DFT results

We ran r2SCAN+U on TiMo(PO4)3 (R3c) and found that its net moment per formula unit is 0.00 μB.
We ran PBEsol on Ni2AlSi (Fm-3m) and found that its total spin moment is 0.00 μB per formula unit.
When strontium yttrium tantalate (R3̄, rhombohedral) is calculated with r2SCANh, the net moment is 0.00 μB per formula unit.
We ran PBE on Mn3Pd2Pt (P4/mmm) and found that its magnetic moment per formula unit is 0.00 μB.
We ran r2SCAN+U on CsNpSbO6 (Imma) and found that its magnetic moment per formula unit is 0.00 μB.
We ran r2SCAN on NaFe4Sb12 (P1) (remark: the magnetic order is undecided) and found that its magnetic moment is 1.07 μB/formula unit.
When MgGa₂N₂ (P3m1, trigonal) is calculated with r2SCAN, the net moment per formula unit is 0.00 μB.
We ran r2SCAN+rVV10 on Na₂GeS₃ (P2₁/c, monoclinic) and found that its net moment is 0.00 μB per formula unit.
We ran PBE on LaCo₉P₄ (I4/mcm, tetragonal) (remark: another spin order may be lower) and found that its magnetic moment per formula unit is 7.63 μB.
We ran r2SCAN on InSn₄Bi (C2/m, monoclinic) and found that its net moment is 0.00 μB/formula unit.
When La₅Co₂Al₃ (Cmcm, orthorhombic) is calculated with r2SCAN, the total magnetic moment is 0.00 μB per formula unit.
When CsAs₄O₆Cl (P6/mmm, hexagonal) is calculated with HSE06+D3, the net moment is 0.00 μB per formula unit.
When YTc2 (P63/mmc) is calculated with PBE, the total magnetic moment per formula unit is 0.00 μB.
When Li₂NiH₆ (P3̄m1, trigonal) is calculated with r2SCAN, the total spin moment is 0.00 μB per formula unit.
When RbSrRhO₃ (C2/m, monoclinic) is calculated with r2SCAN, the total magnetic moment per formula unit is 0.00 μB.
When Pd₂Pt (Pnma, orthorhombic) is calculated with optB86b-vdW, the total spin moment per formula unit is 0.00 μB.
When EuPtGe3 (I4mm) is calculated with r2SCAN, the magnetic moment is 0.00 μB per formula unit.
We ran optB86b-vdW on HgHfCl₄ (C2/c, monoclinic) and found that its magnetic moment per formula unit is 0.00 μB.
We ran r2SCAN on HfIr₂Zn (Fm3̄m, cubic) and found that its net moment is 0.00 μB/formula unit.
When Li₄Ta₃TeO₁₂ (P1, triclinic) is calculated with r2SCAN, the magnetic moment is 0.00 μB per formula unit.
We ran LDA on L10 iron platinum (P4/mmm, tetragonal) and found that its net moment is 3.15 μB/formula unit.
We ran PBE on ScCo4Si2 (P42/mnm) and found that its magnetic moment per formula unit is 0.00 μB.
When LiZn₃ (P6₃/mmc, hexagonal) is calculated with r2SCAN, the magnetic moment is 0.00 μB/formula unit.
When half-Heusler HfCoSb is calculated with r2SCAN, the net magnetic moment is 0.00 μB/formula unit.
We ran HSE06 on BaGd₂ZnO₅ (Pnma, orthorhombic) (remark: in its own antiferromagnetic order) and found that its total magnetic moment per formula unit is 0.00 μB.
We ran r2SCAN on MnScO₃ (Cc, monoclinic) (remark: the magnetic order is undecided) and found that its magnetic moment is 4.0 μB per formula unit.
When Zr₆CuBi₂ (P6̄2m, hexagonal) is calculated with r2SCAN, the magnetic moment per formula unit is 0.00 μB.
We ran r2SCAN on KHg4In2 (I4/mmm) and found that its magnetic moment is 0.00 μB per formula unit.
When Co₃PtN (Pm3̄m, cubic) is calculated with vdW-DF-cx, the total magnetic moment is 4.99 μB/formula unit.
We ran r2SCAN on Y₂Zr₅O₁₃ (P1, triclinic) and found that its net magnetic moment is 0.00 μB per formula unit.
We ran HSE06 on Sr3Mo2O9 (C2/c) and found that its total magnetic moment is 0.00 μB per formula unit.
We ran r2SCAN+rVV10 on Cu₂Sn₂Cl₇ (C2/m, monoclinic) and found that its magnetic moment per formula unit is 0.00 μB.